Calculated properties

1. triclinic C$_{18}$H$_{32}$N$_{8}$O$_{2}$ (P$\bar{1}$, no. 2): r²SCAN+rVV10 splitting of the top two valence bands 0.08 eV
2. monoclinic GaAl$_{2}$N$_{3}$ (Cc, no. 9): r²SCAN splitting of the top two valence bands 0.00 eV
3. orthorhombic CsSbTeO$_{6}$ (Imma, no. 74): r²SCAN splitting of the top two valence bands 0.00 eV
4. orthorhombic sodium plumbite (Na$_{2}$PbO$_{2}$) (Pbcn, no. 60): r²SCAN splitting of the top two valence bands 0.00 eV
5. Cs2Na3Br5 (C2/m): r²SCAN+rVV10 splitting of the top two valence bands 0.05 eV
6. rhombohedral Bi$_{2}$GeTe$_{4}$ (R$\bar{3}$m, no. 166): r²SCAN+rVV10 splitting of the top two valence bands 0.38 eV
7. BaCaAuN (Cmcm): r²SCAN splitting of the top two valence bands 0.27 eV
8. RaSr2Te3 (P-3m1): r²SCAN+rVV10 splitting of the top two valence bands 0.00 eV
9. monoclinic Tl$_{3}$PmHo$_{2}$Se$_{6}$ (C2/m, no. 12): r²SCAN+rVV10 splitting of the top two valence bands 1.01 eV
10. monoclinic SrPTe$_{3}$ (P2$_{1}$/c, no. 14): r²SCAN+rVV10 splitting of the top two valence bands 0.00 eV
11. monoclinic C$_{2}$H$_{7}$N$_{5}$O$_{4}$ (P2$_{1}$/c, no. 14): r²SCAN+rVV10 splitting of the top two valence bands 0.00 eV
12. monoclinic (C$_{3}$H$_{5}$ON$_{2}$)(NO$_{3}$) (Cc, no. 9): r²SCAN+rVV10 splitting of the top two valence bands 0.01 eV